With HSE06, we obtain for Li24Zr6O19(O2)5 [No. 8] a calculated band gap of 4.21 eV.
Calculations on BaSnTe2 [No. 14] with r2SCAN+rVV10 yield an electron density of states mass of 0.93 m_e, an effective density of conduction states at 300 K of 2.3e+19 per cm³, a distance to the next conduction band of 0.00 eV, a hole mass of 0.93 m_e, a hole density of states mass of 2.5 m_e and an effective density of valence states at 300 K of 9.7e+19 per cm³.
Calculations on CuMnSe2 [P-4m2] with r2SCAN yield a plasma frequency of 3.47 eV, a rms Fermi velocity of 4.87 ×10⁵ m/s, a resistivity times mean free path of 21.5 ×10⁻¹⁶ Ω m², a lowest plasma frequency of 3.19 eV, a highest plasma frequency of 3.59 eV and a resistivity times mean free path along best axis of 20.0 ×10⁻¹⁶ Ω m².
With r2SCAN + spin-orbit coupling, we obtain for mobile electrons in CdSiSb2 [No. 122] (remark: The undoped crystal's own electrons and holes change the coefficient by 10 μV/K or more up to 10¹⁸ per cm³ at 900 K, and the second set's often at heavier doping and lower temperature too. Those values hang on the gap, and on giving electrons and holes the same relaxation time. r2SCAN usually makes a gap too narrow. HSE06 gives these bands a gap of 0.84 eV) a highest power factor over relaxation time (with a coefficient of at least 100 microvolt per K, 300 K) of 12 ×10¹⁰ W/(m K² s) and a highest power factor over relaxation time (with a coefficient of at least 100 microvolt per K, 600 K) of 44 ×10¹⁰ W/(m K² s).
Calculations on LaPdSbH [No. 156] with r2SCAN yield a mean Bader charge (La) of 1.65 e, a mean Bader charge (Pd) of -0.65 e, a mean Bader charge (Sb) of -0.66 e and a mean Bader charge (H) of -0.34 e.
Calculations on Rh6FeIr [P-3m1] (2 + 2 superlattice) with PBEsol yield a volume of 13.4 Å³ per atom.
Calculations on LiThNSe [No. 166] with r2SCAN+D4 (remark: without LO-TO splitting) yield a highest zone-center phonon of 568 cm⁻¹.
Calculations on CaNiSnO(PO4)2 [No. 62] with r2SCAN+U yield an electrons per atom (filled shells, P 3p) of 1.0, a band centre from the valence band top (filled shells, P 3p) of -5.85 eV, an electrons per atom (filled shells, O 2p) of 5.1 and a band centre from the valence band top (filled shells, O 2p) of -3.48 eV.
Calculations on C4H6AgN3O3S [No. 2] with HSE06 yield a calculated least direct gap of 4.20 eV and a calculated band gap with spin-orbit coupling of 4.14 eV.
Calculations on the (01-18) facet of Sc4Sb3Se [No. 166] with r2SCAN (remark: on (01−18), next to Sc) yield a barrier to splitting gaseous H2 in r2SCAN of 1.082 eV, a barrier to splitting adsorbed H2 in r2SCAN of 1.28 eV, a transition-state energy for splitting H2 in r2SCAN of 1.08 eV and an energy of H2's fragments side by side in r2SCAN of 0.65 eV.
With r2SCAN, we obtain for GdIrCu [Imma] (remark: the magnetic order is undecided) a largest atomic moment of 7.10 μB, a magnetisation of 1.62 T, a size of the spin polarisation at Fermi level of 20 % and a lead of parallel spins over the best other order of 2 meV per magnetic atom.
Calculations on Ca3Ga2Si3O12 garnet with r2SCAN shifted to the HSE06 gap yield a refractive index at long wavelengths of 1.75, an electronic permittivity of 3.05, a refractive index at 589 nm of 1.76, a Abbe number of 69, an onset of direct absorption at 1 per μm of 7.04 eV and a calculated onset above band gap of 0.60 eV. In the lab, it shows a refractive index of 1.771 (at 589 nm).